| Compound | Symmetry | Case | Functional | Remark | Result |
|---|---|---|---|---|---|
| Sn2Cd3SSe4 | R3m | on the lattice of Sn2Ge3SSe4 | PBEsol | - | density of states within about 0.2 eV of the Fermi level 0.092 states/eV per atom |
| Fe5 Ga1 | Cmmm, orthorhombic | (001) in-plane biaxial strain of -1.6% | PBEsol | - | density of states within about 0.2 eV of the Fermi level 0.841 states/eV per atom; spin polarisation near the Fermi level -6.06 %; largest spin moment on one atom 2.282 μB; energy relative to the unstrained cell 2.620 meV/atom; mean in-plane stress, positive in tension -2.359 GPa |
| ordered PtGe0.4Si0.6 | P2/m, monoclinic | pressure: 4.5 GPa | r²SCAN | - | density of states within about 0.2 eV of the Fermi level 0.344 states/eV per atom |
| Mo2 Nb3 W1 | - | (010)-oriented film, ~8 Å thick ({100} of the parent tetragonal lattice), outermost Mo replaced by Ta | r²SCAN | - | density of states within about 0.2 eV of the Fermi level 0.935 states/eV per atom |
| Rh5 Sn1 | R32, rhombohedral | - | rSCAN | - | density of states within about 0.2 eV of the Fermi level 1.575 states/eV per atom |
| Mg2ScPt3 | P4/mmm | - | LDA | - | density of states within about 0.2 eV of the Fermi level 0.301 states/eV per atom |
| VSi | Pnma | on the lattice of TiSi | optB88-vdW | - | density of states within about 0.2 eV of the Fermi level 0.990 states/eV per atom |
| Zr2SSeTe2 | P3m1 | -3% biaxial strain in the (0001) plane | r2SCAN+rVV10 | - | density of states within about 0.2 eV of the Fermi level 0.225 states/eV per atom; energy relative to the unstrained cell 18.01 meV/atom; mean in-plane stress, positive in tension -3.499 GPa |
| B2 In1 O6 Sr1 | R-3, rhombohedral | - | r2SCAN-L | - | density of states within about 0.2 eV of the Fermi level 0.600 states/eV per atom |
| MgAu2Zn | P4/mmm | - | PBEsol | - | density of states within about 0.2 eV of the Fermi level 0.250 states/eV per atom; shear modulus (Hill average) 29.30 GPa; Young's modulus (Hill average) 80.99 GPa; Drude plasma energy (mean over directions) 8.702 eV; Drude plasma energy (in the basal plane) 8.592 eV; Drude plasma energy (along c) 8.919 eV |
| Ge1 Ta1 V1 | Imma, orthorhombic | -0.8% [100] uniaxial strain | HSE06 | - | density of states within about 0.2 eV of the Fermi level 0.391 states/eV per atom; energy relative to the unstrained cell 0.974 meV/atom; uniaxial stress, positive in tension -2.497 GPa |
| Au1 Cu1 Pt1 Sc1 | Pmmm, orthorhombic | (001) in-plane biaxial strain of +2.25% | r²SCAN | doubtful | density of states within about 0.2 eV of the Fermi level 0.573 states/eV per atom |
| LaTiPd2 | P4/mmm | - | BEEF-vdW | - | density of states within about 0.2 eV of the Fermi level 1.070 states/eV per atom; mean Fermi velocity 3.147 10⁵ m/s |
| HfTaSi2CGe3 | Cm | - | r2SCAN+SOC | - | density of states within about 0.2 eV of the Fermi level 0.352 states/eV per atom |
| Al3 Co1 Ni2 | P4/mmm, tetragonal | - | r2SCAN+rVV10 | - | density of states within about 0.2 eV of the Fermi level 0.447 states/eV per atom |
| ordered Sn0.3Si0.7 | I-4m2, tetragonal | (001) in-plane biaxial strain of -1.5% | LDA | - | density of states within about 0.2 eV of the Fermi level 0.179 states/eV per atom; energy relative to the unstrained cell 4.094 meV/atom; mean in-plane stress, positive in tension -1.693 GPa |